With r2SCAN+rVV10 with HSE06 band edges, we obtain for phosphorus incorporated on the sulfur sublattice (PS) in Cs2Ni3S4 (P63/mmc) (site 4e at 0 0 0.15, in the growth that favours it most) a formation energy with Fermi level at valence band top (charge +1) of 0.74 eV, a formation energy with Fermi level at valence band top (charge 0) of 1.35 eV and a formation energy with Fermi level at valence band top (charge -1) of 2.72 eV.
With r2SCAN with HSE06 band edges, we obtain for a vacant bismuth site (VBi) in BiRhSe (P213) (in the growth that favours it most) a formation energy with Fermi level at valence band top (charge +3) of 2.56 eV, a formation energy with Fermi level at valence band top (charge +2) of 2.10 eV, a formation energy with Fermi level at valence band top (charge +1) of 2.15 eV and a formation energy with Fermi level at valence band top (charge 0) of 2.61 eV.
With r2SCAN with HSE06 band edges, we obtain for a potassium antisite on the lithium site (KLi) in K2LiGaF6 (Fm-3m) (in the growth that favours it most) (remark: further charges may be stable) a formation energy with Fermi level at valence band top (charge +1) of -0.10 eV and a formation energy with Fermi level at valence band top (charge 0) of 2.05 eV.
With r2SCAN with HSE06 band edges, we obtain for a vacant yttrium site (VY) in YTa3O9 (P21/m) (in the growth that favours it most) (remark: By its imaginary polar vibration the perfect crystal would distort at 0 K, and these numbers are for the undistorted form) a formation energy with Fermi level at valence band top (charge +1) of 4.45 eV, a formation energy with Fermi level at valence band top (charge 0) of 5.93 eV, a formation energy with Fermi level at valence band top (charge -1) of 6.91 eV and a formation energy with Fermi level at valence band top (charge -3) of 8.81 eV.
Calculations on Nb on Cu's site in AgCu2NbSe4 (P-42m) (in the growth that favours it most) with r2SCAN+rVV10 with HSE06 band edges yield a formation energy with Fermi level at valence band top (charge +2) of 2.19 eV, a formation energy with Fermi level at valence band top (charge +1) of 2.21 eV, a formation energy with Fermi level at valence band top (charge 0) of 3.11 eV and a formation energy with Fermi level at valence band top (charge -1) of 4.84 eV.
Calculations on nitrogen incorporated on the oxygen sublattice (NO) in Bi10O12(SeO4)3 (C2) (site 4c at 0.17 0.74 0.97, in equilibrium with the phases into which the crystal would decompose) with r2SCAN with HSE06 band edges yield a formation energy with Fermi level at valence band top (charge +1) of 3.61 eV, a formation energy with Fermi level at valence band top (charge 0) of 4.71 eV and a formation energy with Fermi level at valence band top (charge -1) of 5.95 eV.
Calculations on interstitial Ti in geikielite (MgTiO3) (R-3) (in the growth that favours it most) with r2SCAN with HSE06 band edges (remark: further charges may be stable) yield a formation energy with Fermi level at valence band top (charge +3) of -9.54 eV and a formation energy with Fermi level at valence band top (charge +2) of -5.79 eV.
Calculations on a vacant oxygen site (Va_O) in zircon lutetium orthovanadate (in the growth that favours it most) with r2SCAN with HSE06 band edges (remark: further charges may be stable) yield a formation energy with Fermi level at valence band top (charge +1) of -1.11 eV and a formation energy with Fermi level at valence band top (charge 0) of 2.48 eV.